We ran DFT-r2SCAN on BaCaZn$_{3}$ in Cmcm, #63 and found that its bulk elastic modulus is 32 GPa.

We ran DFT-r2SCAN on Zr3Ni2RhGa3 in P-62m and found that its bulk elastic modulus is 157 GPa.

When BaY$_{2}$Se$_{3}$ in P-3m1, #164 is calculated with r²SCAN+rVV10, the bulk elastic modulus is 68 GPa.

When Ba$_{2}$MgF$_{6}$ in P-3m1, #164 is calculated with DFT-r2SCAN, the bulk elastic modulus is 79 GPa.